Computed values

We ran optB88-vdW on InRhS3 [R3m] and found that its unit cell volume (hexagonal axes, 15 atoms) is 319.8 Å³.

When Sc2NiFeO6 [R3] is calculated with PET-OMat-S (machine-learned potential), the unit cell volume (hexagonal axes, Z = 3) is 329.8 Å³.

When NaLaTa2O7 [Imma] is calculated with DFT-r2SCAN, the unit cell volume (Z = 4) is 586.1 Å³.

We ran DFT-r2SCAN on BeO [Fm-3m] and found that its unit cell volume is 47.61 Å³ and its number of formula units Z is 4.

We ran DFT (LDA) on PtSb4 [Ccce] and found that its unit cell volume (20 atoms) is 483.7 Å³.

We ran B3LYP on 8H hexagonal perovskite LiBa4Ta3O12 and found that its unit cell volume (Z = 2) is 574.0 Å³.

When Sr2MoWO6 [P-1] is calculated with DFT-HSE06, the unit cell volume is 124.7 Å³ and the number of formula units Z is 1.

When LiCdTi2Al2Ga2 [Fmm2] is calculated with DFT-r2SCAN, the unit cell volume (Z = 8) is 1022 Å³.

When In3Ga2Al2P7 [R3m] is calculated with DFT-r2SCAN, the unit cell volume (hexagonal axes, 42 atoms) is 950.5 Å³.

We ran DFT-r2SCAN on Ti4NbC4N [R-3m] and found that its unit cell volume (hexagonal axes) is 307.2 Å³ and its number of atoms in the cell is 30.

When Ba3Pd4Cu4 [I-43m] is calculated with DFT-r2SCAN, the unit cell volume (22 atoms) is 488.6 Å³.

We ran EAM (force field) on Fe5Co4Pt2Ni3 [P4mm] and found that its unit cell volume (Z = 1) is 160.9 Å³.

We ran rigid-ion Morse (force field) on B-type Sc2O3 and found that its unit cell volume is 347.5 Å³ and its number of formula units Z is 6.

We ran r2SCAN+U on In3CrO6 [P21/c] and found that its unit cell volume is 229.0 Å³ and its number of formula units Z is 2.

When SbBa3 [Fm-3m] is calculated with DFT-r2SCAN (remark: doubtful), the unit cell volume is 655.3 Å³ and the number of atoms in the cell is 16.

When Zr5Zn3 [P63/mcm] is calculated with DFT-r2SCAN, the unit cell volume is 315.8 Å³ and the number of formula units Z is 2.

We ran DFT-r2SCAN on HfTa2C2 [R-3m] and found that its unit cell volume (hexagonal axes, Z = 3) is 198.9 Å³.

When LiFe3O5 [P21] is calculated with r2SCAN+U, the unit cell volume is 244.1 Å³ and the number of formula units Z is 2.

We ran DFT-r2SCAN on NaLaZr2O6 [Amm2] and found that its unit cell volume is 281.2 Å³, its number of atoms in the cell is 20 and its volume per atom is 14.06 Å³.

When Zr3NiO [Cmcm] is calculated with DFT-r2SCAN, the unit cell volume is 320.6 Å³, the number of atoms in the cell is 20 and the volume per atom is 16.03 Å³.

When RbK2RuO4 [I-4] is calculated with DFT-r2SCAN, the unit cell volume (Z = 2) is 324.6 Å³.

We ran MACE-MPA-0 (machine-learned potential) on HfTa3C3Si [R3m] and found that its unit cell volume (hexagonal axes) is 310.9 Å³ and its number of atoms in the cell is 24.

We ran DFT-r2SCAN on TbH2O2Cl [P21/m] (remark: not the ground state) and found that its unit cell volume (Z = 2) is 144.1 Å³ and its volume per atom is 12.01 Å³.

We ran DFT-r2SCAN on GaIrO4 [P21/c] and found that its unit cell volume (Z = 2) is 124.2 Å³ and its volume per atom is 10.35 Å³.

When Ba4InGa5Si2 [Imm2] is calculated with DFT-r2SCAN, the unit cell volume is 692.5 Å³ and the number of formula units Z is 2.

When BaSnO3 [C2/c] is calculated with DFT-PBEsol, the unit cell volume is 663.4 Å³, the number of atoms in the cell is 40 and the volume per atom is 16.58 Å³.

We ran SG4 on Sn2Ge3Si3 [Cm] and found that its unit cell volume (16 atoms) is 385.3 Å³ and its volume per atom is 24.08 Å³.

We ran r2SCAN+D4 on (NS2Cl2)2(S2O6) [P-1] and found that its unit cell volume (18 atoms) is 363.1 Å³.

We ran DFT-PBEsol on TiAs [P-6m2] and found that its unit cell volume is 33.97 Å³, its number of formula units Z is 1 and its volume per atom is 16.98 Å³.

When Bi3O [P63/mcm] is calculated with HSE12s+SOC, the unit cell volume is 192.6 Å³ and the number of formula units Z is 2.

We ran DFT-r2SCAN on Mn4Ni2Cu2N [I4/mmm] and found that its unit cell volume is 212.8 Å³, its number of formula units Z is 2 and its volume per atom is 11.82 Å³.

We ran r2SCAN+U on Ca6YMn(BO3)6 [P-1] and found that its unit cell volume is 368.0 Å³ and its number of formula units Z is 1.